Cu2GaSn [Fm-3m] by DFT-r2SCAN -> cell volume V 258.4 Å³, number of formula units Z 4
Na₂AgTl₃S₆ [C2/m, No. 12] by DFT-PBEsol -> cell volume V (24 atoms) 507.9 Å³
C₁₃H₉NO₄ [P-1, No. 2] by r²SCAN+rVV10 -> cell volume V (Z = 2) 495.7 Å³
In₅GaSe₃S₃ [P3m1, No. 156] by PET-OMAD-S+D3(BJ) (machine-learned potential) -> unit cell volume (12 atoms) 301.8 Å³
ScRu2GeP [I4mm] by TPSS -> unit cell volume (Z = 2) 158.3 Å³
TaCo₃ [P6₃/mmc, No. 194] by SevenNet-0 (machine-learned potential) -> unit-cell volume 95.87 Å³, number of formula units Z 2, volume per atom 11.98 Å³
ordered NaBr₀.₅Cl₀.₅ [Cmmm, No. 65] by DFT-HSE06 -> unit cell volume (16 atoms) 547.1 Å³
TiV₁₄Mo [Cmmm, No. 65] by DFT-r2SCAN -> unit cell volume 443.2 Å³, number of atoms in the cell 32
Ge3Te4 [P212121] by r²SCAN+rVV10 -> volume of the conventional unit cell 858.8 Å³, number of atoms in the cell 28, volume per atom 30.67 Å³
AlB₄P₅ [R3m, No. 160] by GFN1-xTB (tight binding) -> unit cell volume (hexagonal axes) 411.8 Å³, number of formula units Z 3, volume per atom 13.73 Å³
AlBN2 [R3] by PBE+D3(BJ) -> unit cell volume (hexagonal axes) 388.1 Å³, number of formula units Z 9, volume per atom 10.78 Å³
Y2Ga2AlN5 [R3m] by SevenNet-0 (machine-learned potential) -> unit cell volume (hexagonal axes) 344.1 Å³, number of formula units Z 3